DFT results

DFT (r2SCAN) predicts that Bi₃OsO₇ [P2₁] has a formation energy of -1.25 eV per atom.

r2SCAN+rVV10 predicts that TlPbSe₂ [Cmcm] has a formation energy of -0.43 eV per atom.